DFT results

With HSE03, we obtain for RaMnSbF (space group P4/nmm) (remark: not the ground state) a magnetic moment of 4.84 μB/formula unit.
With DFT-PBEsol, we obtain for Cr2CoB2 (space group P4/mbm) a net magnetic moment of 0.48 μB per formula unit.
With DFT-r2SCAN, we obtain for Cl3Mg3P (space group Pm-3m) a net moment per formula unit of 0.00 μB.
With DFT-PBEsol, we obtain for ScCu2O4 (space group I41/a) (remark: other calculations of this phase find no net moment) a magnetic moment of 0.81 μB/formula unit.
With PBEsol+SOC, we obtain for Cu2Si2U (space group I4/mmm) (remark: other calculations of this phase find no net moment) a magnetic moment per formula unit of 1.98 μB.
With DFT-r2SCAN, we obtain for CeNi9Si2 (space group I41/amd) a net magnetic moment of 0.00 μB per formula unit.
With DFT-r2SCAN, we obtain for cubic PMW a magnetic moment per formula unit of 0.00 μB.
Calculations on Au3Cs2Sb2Tl (space group P-3m1) with DFT-PBEsol yield a total magnetization per formula unit of 0.00 μ_B.
With DFT-r2SCAN, we obtain for Nb3S4 (space group P63/m) a total magnetic moment per formula unit of 0.00 μB.
With DFT-r2SCAN, we obtain for CoIr2MgSb3TaV (space group Cm) a total magnetization per formula unit of 0.00 μ_B.
With TM, we obtain for BiMn4Rh4Sb3 (space group P-43m) (remark: another spin order may be lower) a magnetic moment of 13.76 μB/formula unit.
With DFT-PBE, we obtain for CoCu (space group P-6m2) a net moment per formula unit of 1.59 μB.
Calculations on AmFrO2 (space group P63/mmc) with DFT-r2SCAN yield a magnetic moment of 6.0 μB per formula unit.
With DFT-r2SCAN, we obtain for Au6Sc5Ti (space group Immm) a magnetic moment per formula unit of 2.28 μB.
With DFT-r2SCAN, we obtain for NbZn2Al (space group P4/mmm) a total magnetic moment of 0.00 μB/formula unit.
With r2SCAN+rVV10, we obtain for AsBaSc (space group P4/nmm) a magnetic moment of 0.84 μB per formula unit.
With PBEsol+SOC, we obtain for I6Rb2Ru (space group Fm-3m) (remark: another spin order may be lower) a magnetic moment of 1.80 μB/formula unit.
With r2SCAN+rVV10, we obtain for AsAuNa2 (space group Cmcm) a total magnetic moment per formula unit of 0.00 μB.
With DFT-r2SCAN, we obtain for Ba24In15P32Sb (space group P1) a net moment of 0.00 μB/formula unit.
With optB88-vdW, we obtain for BaLuFe4O7 (space group I-4) (remark: another spin order may be lower) a total spin moment of 17.00 μB/formula unit.
With r2SCAN+rVV10, we obtain for GePtSr2 (space group Amm2) a net magnetic moment of 0.00 μB/formula unit.
With DFT-r2SCAN, we obtain for CrKSe2 (space group I-42d) a magnetic moment of 3.0 μB per formula unit.
With DFT-r2SCAN, we obtain for FeGeMn2 (space group P4/mmm) (remark: doubtful: it relaxed to a cell whose proportions differ from the given one's by over 8%; other calculations of this phase find no net moment) a magnetic moment per formula unit of 8.22 μB.
Calculations on zinc silicon diphosphide (ZnSiP2) (space group Pna21) with DFT-r2SCAN yield a total spin moment per formula unit of 0.00 μB.
With r2SCANh, we obtain for Ac4BiO4Br (space group C2/m) a magnetic moment of 0.00 μB per formula unit.
With DFT-r2SCAN, we obtain for rock-salt scandium monoselenide (space group Fm-3m) a magnetic moment per formula unit of 0.00 μB.
Calculations on wurtzite MgTe (space group P63mc) with DFT-r2SCAN yield a total magnetic moment of 0.00 μB per formula unit.
Calculations on FeMnTa6 (space group I4/mmm) with DFT-r2SCAN yield a magnetic moment per formula unit of 0.00 μB.
Calculations on Ni5Cu (space group P4/mmm) with PBEsol+SOC yield a total magnetic moment of 2.75 μB per formula unit.
With HSE06+D3, we obtain for Ba2Ca2Cu2Ga2O6SeS (space group P21/m) a magnetic moment of 0.00 μB per formula unit.
Calculations on SmPd2Ga2 (space group I4/mmm) with LDA (VWN) (remark: other calculations of this phase find no net moment) yield a total spin moment of 6.0 μB per formula unit.
With DFT-HSE06, we obtain for TiVO4 (space group C2/c) (remark: another spin order may be lower) a magnetic moment of 1.00 μB per formula unit.